At the DFT (r2SCAN) level, InCu2Zr5 in I4/mmm shows a unit cell volume (16 atoms) of 316.0 Å³.
At the r2SCAN+rVV10 level, Bi4Y5K2Se2 in R-3m shows a unit cell volume (hexagonal axes, Z = 3) of 1307 Å³ and a volume per atom of 33.51 Å³.
According to r2SCAN+rVV10, Zn2TeS in P3 has a unit cell volume of 1806 Å³ and a number of formula units Z of 19.
At the DFT (r2SCAN) level, Ag3ScC in Pm-3m shows a unit cell volume (Z = 1) of 82.01 Å³ and a volume per atom of 16.40 Å³.
According to r2SCAN+D3(BJ)-ATM, C16H12O2 in P21 has a unit cell volume (Z = 2) of 580.0 Å³.
At the DFT (r2SCAN) level, GaNiY2 in Amm2 shows a unit cell volume (8 atoms) of 176.1 Å³.
At the PET-OMAD-S (machine-learned potential) level, MnP-type PtSi shows a unit cell volume (8 atoms) of 118.9 Å³.
At the hybrid DFT (HSE06) level, AuInSe4 in C2/m (remark: doubtful: it relaxed to a cell whose proportions differ from the given one's by over 8%) shows a unit cell volume (Z = 2) of 301.3 Å³ and a volume per atom of 25.11 Å³.
At the r2SCAN+rVV10 level, WMoOBr3Cl4 in P1 shows a unit cell volume of 564.8 Å³ and a number of formula units Z of 2.
At the r2SCAN+rVV10 level, beta-CdAg2I4 in I-42m shows a unit cell volume of 512.8 Å³, a number of formula units Z of 2 and a volume per atom of 36.63 Å³.
According to DFT (r2SCAN), CoNi4Sn in F-43m has a unit cell volume of 295.4 Å³ and a number of atoms in the cell of 24.
According to PBE0, TiVSn2O8 in Immm has a unit cell volume (Z = 2) of 263.5 Å³ and a volume per atom of 10.98 Å³.
According to DFT (r2SCAN), Al2S3 in I41md has a unit cell volume of 478.9 Å³ and a number of atoms in the cell of 20.
According to DFT (r2SCAN), BiGaB2O6 in R-3c has a unit cell volume (hexagonal axes, 60 atoms) of 637.8 Å³ and a volume per atom of 10.63 Å³.
At the MACE-MPA-0 (machine-learned potential) level, HgCuAgI4 in P222 shows a unit cell volume of 265.7 Å³ and a number of atoms in the cell of 7.
At the SevenNet-l3i5 (machine-learned potential) level, Ta2S5 in Cmmm shows a unit cell volume of 352.0 Å³, a number of atoms in the cell of 14 and a volume per atom of 25.14 Å³.
According to DFT (r2SCAN), Dy2Pd2Cd in P4/mbm has a unit cell volume (10 atoms) of 216.9 Å³.
According to SevenNet-0 (machine-learned potential), CoPdSi in P4/nmm has a unit cell volume (6 atoms) of 77.04 Å³.
According to r2SCAN-L, TiZrTa2Si2 in C2/m has a unit cell volume of 199.4 Å³ and a number of formula units Z of 2.
According to GFN1-xTB (tight binding), 2H-WS2 in P63/mmc (remark: doubtful: it relaxed to a cell whose proportions differ from the given one's by over 8%) has a unit cell volume (Z = 2) of 102.5 Å³ and a volume per atom of 17.08 Å³.
At the PET-OMAD-S (machine-learned potential) level, Cd3Sn2Te5 in C2/m shows a unit cell volume of 566.3 Å³, a number of formula units Z of 2 and a volume per atom of 28.32 Å³.
At the PET-OMat-S (machine-learned potential) level, Cd6AgAu in R-3m shows a unit cell volume (hexagonal axes) of 494.5 Å³ and a number of formula units Z of 3.
According to DFT (PBEsol), Fe2YSiP in I4mm has a unit cell volume of 138.7 Å³ and a number of atoms in the cell of 10.
At the SevenNet-0 (machine-learned potential) level, GeTiO4 in Cmmm shows a unit cell volume (Z = 2) of 123.0 Å³.